1. orthorhombic Nb2BeB2 (Cmcm, No. 63): r2SCAN crystal density 6.76 g/cm3, energy above the lowest-energy combination of other phases 59 meV atom⁻¹, cohesive energy (E_coh) 6.52 eV per atom, electronic DOS g(EF) 0.17 per eV per atom